Formula  Symmetry  Case  Method  Result
Bi2U  Pnma  -  MACE-MPA-0 (machine-learned potential)  lowest optical phonon at the zone centre (negative if imaginary) 36.02 cm⁻¹
BrPTe  P3m1  -  r2SCAN+D3(BJ)  lowest optical phonon at the zone centre (negative if imaginary) 76.43 cm⁻¹; mean lattice thermal conductivity at 300 K 3.065 W/(m K); lattice thermal conductivity across the c axis at 300 K 4.144 W/(m K); lattice thermal conductivity along the c axis at 300 K 0.908 W/(m K); mean lattice thermal conductivity at 300 K with a single isotope of each element 3.092 W/(m K)
Sr2CaPbTe4  P2/m  +0.5% uniaxial strain along [001]  HSE  lowest optical phonon at the zone centre (negative if imaginary) 41.05 cm⁻¹
Al3Ga2InSb6  P3m1  -1% (11-20) biaxial strain  GGA-PBEsol  lowest optical phonon at the zone centre (negative if imaginary) 26.51 cm⁻¹
Lu2Al2GaN5  R-3m  -2.4% uniaxial strain along [1-100]  r²SCAN  lowest optical phonon at the zone centre (negative if imaginary) 61.25 cm⁻¹; mean electronic relative permittivity 7.071; long-wavelength refractive index (mean over directions) 2.659
D019 Ir3Mo  -  +2.4% (11-20) biaxial strain  PET-MAD-S 1.6 (machine-learned potential)  lowest optical phonon at the zone centre (negative if imaginary) 83.53 cm⁻¹
Ag3GeZr2  Pmm2  -  MACE-MPA-0 (machine-learned potential)  lowest optical phonon at the zone centre (negative if imaginary) 33.26 cm⁻¹
F6SrTe  Fm-3m  -  SevenNet-0 (machine-learned potential)  lowest optical phonon at the zone centre (negative if imaginary) -97.45 cm⁻¹
As2Ga2In5P5  R3m  +1.5% (0001) biaxial strain  GGA-PBEsol  lowest optical phonon at the zone centre (negative if imaginary) 29.77 cm⁻¹
Lu2MgO6Ti  R-3  -  GGA-PBEsol  lowest optical phonon at the zone centre (negative if imaginary) 107.1 cm⁻¹
IrTa  Cmcm  -  GGA-PBEsol  lowest optical phonon at the zone centre (negative if imaginary) 101.0 cm⁻¹
BrIPb  R-3m  +1% (0001) biaxial strain  r2SCAN+D3(BJ)  lowest optical phonon at the zone centre (negative if imaginary) 16.20 cm⁻¹
C4V3W  P4/mmm  -  GFN1-xTB (tight binding)  lowest optical phonon at the zone centre (negative if imaginary) 104.6 cm⁻¹
Y2RuZn  P4/mmm  -  HSE  lowest optical phonon at the zone centre (negative if imaginary) 99.01 cm⁻¹
Pd2AuZn3  P4/mmm  +0.5% biaxial strain in the (001) plane  HSE  lowest optical phonon at the zone centre (negative if imaginary) 59.56 cm⁻¹
Be5Pt  F-43m  +2.25% shear strain between [001] and [110]  r²SCAN  lowest optical phonon at the zone centre (negative if imaginary) 274.4 cm⁻¹
CrIrTe  Cmcm  -  HSE06+D3(BJ)  lowest optical phonon at the zone centre (negative if imaginary) 87.04 cm⁻¹
AsO4Ru  I41md  -  r²SCAN  lowest optical phonon at the zone centre (negative if imaginary) 141.5 cm⁻¹
As4Se5  P21/m  at 6 GPa  HSE06+D3(BJ)  lowest optical phonon at the zone centre (negative if imaginary) 27.25 cm⁻¹
rock salt NSc  Fm-3m  +3% (110) biaxial strain  GGA-PBEsol  lowest optical phonon at the zone centre (negative if imaginary) 207.9 cm⁻¹
CdZn2Ga  P4/mmm  -  PET-MAD-S 1.6 (machine-learned potential)  lowest optical phonon at the zone centre (negative if imaginary) 35.17 cm⁻¹
β-Sn  I41/amd  +2% biaxial strain in the (110) plane  GFN1-xTB (tight binding)  lowest optical phonon at the zone centre (negative if imaginary) -56.12 cm⁻¹
CdHg2STe3Zn  Amm2  -2.4% (001) biaxial strain  rev-vdW-DF2  lowest optical phonon at the zone centre (negative if imaginary) -51.68 cm⁻¹
AlNOZn  Pca21  -  r²SCAN  lowest optical phonon at the zone centre (negative if imaginary) 126.4 cm⁻¹; mean electronic relative permittivity 4.107; long-wavelength refractive index (mean over directions) 2.027
alpha-O  -  -  HSE06+D3(BJ)  lowest optical phonon at the zone centre (negative if imaginary) 77.31 cm⁻¹
NiO2  P63mc  +1.5% (0001) biaxial strain  r2SCAN+D3(BJ)  lowest optical phonon at the zone centre (negative if imaginary) 37.38 cm⁻¹
Nb3Ti4  R-3m  -  GGA-PBEsol  lowest optical phonon at the zone centre (negative if imaginary) 25.17 cm⁻¹
SrCaAu2Ga2  P-3m1  -  SevenNet-0 (machine-learned potential)  lowest optical phonon at the zone centre (negative if imaginary) 42.10 cm⁻¹
OZn  R3m  -  rigid-ion Morse (force field)  lowest optical phonon at the zone centre (negative if imaginary) 72.40 cm⁻¹
MgCd4Te5  I-4m2  -3% biaxial strain in the (001) plane, other dimensions held  r²SCAN  lowest optical phonon at the zone centre (negative if imaginary) 26.66 cm⁻¹
S4SeSn  P2/m  at 8 GPa  DFT-LDA  lowest optical phonon at the zone centre (negative if imaginary) 87.21 cm⁻¹
CuIn2PSe2  I-4m2  at 2 GPa  GGA-PBEsol  lowest optical phonon at the zone centre (negative if imaginary) 44.09 cm⁻¹